Lu2Mg2O5 (Cmcm) | DFT (r2SCAN) | magnetic moment per formula unit: 0.00 μB
MgPbO3 (R3c, no. 161) | DFT (r2SCAN) | total spin moment: 0.00 μB/formula unit
LiAcPuO5 (C2/c) | r2SCAN+U | total spin moment: 0.00 μB per formula unit
TlRbO2 (Fdd2, no. 43) | DFT (r2SCAN) | total magnetic moment: 0.00 μB/formula unit
MoAgPO4F2 (C2, no. 5) | r2SCAN+U | total spin moment: 0.00 μB per formula unit
CoScF6 (R-3, no. 148) | DFT (PBEsol) (remark: other calculations of this phase find no net moment) | net moment: 4.0 μB/formula unit
AgBiTe2 (P3221) | HSEsol | magnetic moment per formula unit: 0.00 μB
Mn3Mg3Se4Te2 (P3m1, no. 156) | mTASK (remark: not the ground state) | total spin moment: 15.0 μB per formula unit
Li7Rh (P21/m) | DFT (r2SCAN) | total magnetic moment per formula unit: 0.00 μB
Be3MgTe4 (I-42m, no. 121) | r2SCAN+rVV10 | net moment: 0.00 μB per formula unit
Pt5NiCo (Amm2, no. 38) | DFT (r2SCAN) | total spin moment: 4.56 μB/formula unit
V2ScO6 (Cm, no. 8) | r2SCAN+U | total magnetic moment: 0.00 μB per formula unit
NiCuCo4Ru6 (P3m1, no. 156) | r2SCAN+rVV10 (remark: another spin order may be lower) | net magnetic moment: 8.24 μB per formula unit
PaTc2Al (Fm-3m) | DFT (r2SCAN) | net magnetic moment: 0.00 μB/formula unit
Mo4Zr3Hf3N6S8Br4F2 (R3, no. 146) | DFT (r2SCAN) | magnetic moment: 0.00 μB per formula unit
MoWO6 (R3m, no. 160) | hybrid DFT (HSE06) | magnetic moment per formula unit: 0.00 μB
GaCoLuH2 (P-6m2, no. 187) | r2SCAN+rVV10 | net magnetic moment: 0.24 μB/formula unit
Cr3NbC3 (R3m, no. 160) | DFT (r2SCAN) | magnetic moment: 2.71 μB per formula unit
GaSrSiH (P3m1, no. 156) | r2SCAN+rVV10 | total spin moment per formula unit: 0.00 μB
In3IrLa4 (P4/mmm, no. 123) | DFT (r2SCAN) | total magnetic moment: 0.18 μB/formula unit
MnMo3Ga4 (P4/mmm) | AM05 (remark: not the ground state) | net moment: 3.28 μB/formula unit
Al4NiCe2Ge2 (I4/mmm, no. 139) | DFT (r2SCAN) | net moment: 0.00 μB per formula unit
IrRu2CaB2 (Cmmm, no. 65) | DFT (r2SCAN) | magnetic moment: 0.00 μB per formula unit
ZnSc3B4 (P-6m2, no. 187) | DFT (r2SCAN) | magnetic moment: 0.00 μB/formula unit
GaCr (Fd-3m, no. 227) | r2SCAN+SOC | total magnetic moment per formula unit: 0.00 μB
CoLi2O3 (Cmc21, no. 36) | r2SCAN+U | total magnetic moment: 0.00 μB per formula unit
half-Heusler MgLiSb | DFT (r2SCAN) | net magnetic moment: 0.00 μB per formula unit
MgRu2Al2 (I4/mmm) | DFT (r2SCAN) | magnetic moment: 0.00 μB/formula unit
caesium chromium tribromide (C2/c, no. 15) | r2SCAN+rVV10 | magnetic moment: 0.00 μB/formula unit
ScBa2Sb2 (Ibam, no. 72) | r2SCAN+rVV10 | net moment: 0.00 μB per formula unit
Ti2CoSe4 (C2/m, no. 12) | optB88-vdW (remark: other calculations of this phase find no net moment) | net moment: 0.52 μB per formula unit
KY2CuS4 (Cmcm) | DFT (r2SCAN) | total magnetic moment per formula unit: 0.00 μB